Computed values

When the strontium scandium tungsten oxide Sr₂ScWO₆ [P1̄, no. 2] is calculated with r2SCAN+U, the Neel temperature is 49 K, the mean field temperature is 100 K, the Curie Weiss temperature is -97 K, the magnon bandwidth is 53 meV, the fastest magnon speed is 34 km/s and the slowest magnon speed is 1.9 km/s.
When Li3Fe(BO3)2 [P-1] is calculated with r2SCAN+U, the Neel temperature is 7.0 K, the mean field temperature is 16 K, the Curie Weiss temperature is -19 K, the magnon bandwidth is 1.8 meV, the fastest magnon speed is 0.97 km/s and the slowest magnon speed is 0.26 km/s.
When florenskyite (TiFeP) is calculated with DFT (r2SCAN), the Neel temperature is 553 K, the mean field temperature is 829 K, the magnon bandwidth is 351 meV and the fastest magnon speed is 53 km/s.
We ran r2SCAN+rVV10 on Rb₂TcI₄Cl₂ [C2/m, no. 12] and found that its Neel temperature is 12 K, its mean field temperature is 28 K, its Curie Weiss temperature is -56 K, its magnon bandwidth is 7.2 meV and its fastest magnon speed is 6.2 km/s.